DFT results

Crystal; Space group; System; Functional; Result
tetragonal aluminum bismuth phosphide Al2BiP; I-42d; Co substitutional on Al; the study of a defect (r²SCAN+rVV10, against HSE06's band edges); ΔHf of the defect at EF = E_VBM + Eg/2 in its most favorable growth limit 3.07 eV
orthorhombic PrTeI; Pmmn; interstitial P; the study of a defect (r²SCAN+rVV10, against HSE06's band edges); "ΔHf of the defect at EF = E_VBM + Eg/2 in its most favorable growth limit 2.14 eV; interstitial formation energy at mid-gap (elemental reference) 2.05 eV"
ZnBeTe2; Cmmm; interstitial H; the study of a defect (r²SCAN, against HSE06's band edges); ΔHf of the defect at EF = E_VBM + Eg/2 in its most favorable growth limit 1.48 eV
monoclinic bismuth molybdenum oxide Bi14Mo5O36; C2; interstitial Na; the study of a defect (r²SCAN, against HSE06's band edges, with one trapped carrier's self-interaction removed); "ΔHf of the defect at EF = E_VBM + Eg/2 in its most favorable growth limit 0.07 eV; interstitial formation energy at mid-gap (elemental reference) -2.10 eV"